B1 N1 (P6$_3$/mmc) / non-SCC DFTB (tight binding) / unit cell volume (Z = 2) 29.83 Å³
Ti9ZnAl2 (P4/mmm) / r2SCAN meta-GGA / unit cell volume (12 atoms) 197.3 Å³
delafossite CuInO2 (R-3m) / r2SCAN meta-GGA / unit cell volume (hexagonal axes) 164.0 Å³ / number of formula units Z 3
Bi1 Sn1 Te3 (P2$_1$/m) / r²SCAN+rVV10 / unit cell volume (Z = 2) 333.6 Å³
Mo1 Pt3 Se6 Te2 (Pmm2) / rev-vdW-DF2 / unit cell volume 263.3 Å³ / number of atoms in the cell 12 / volume per atom 21.94 Å³
Al5 Co4 Pt1 (P4/mmm) / r²SCAN-L / unit cell volume (10 atoms) 119.6 Å³ / volume per atom 11.96 Å³
hcp Mg (P63/mmc) / r2SCAN meta-GGA / unit cell volume 45.19 Å³ / number of atoms in the cell 2
wurtzite ZnSe (P63mc) / DFT (PBEsol) / unit cell volume 89.69 Å³ / number of atoms in the cell 4 / volume per atom 22.42 Å³
Nd3 O7 P1 (C2/m) / r2SCAN meta-GGA / unit cell volume 2025 Å³ / number of formula units Z 12 / volume per atom 15.34 Å³
As3 In4 Sb1 (Pmm2) / DFT (PBEsol) / unit cell volume (8 atoms) 238.2 Å³ / volume per atom 29.78 Å³
Nb2TiVO8 (Imm2) / DFT (PBEsol) / unit cell volume (24 atoms) 262.9 Å³ / volume per atom 10.96 Å³
B1 C1 Ga2 Nb4 (P$\bar{3}$1m) / DFT (PBEsol) / unit cell volume 347.1 Å³ / number of formula units Z 3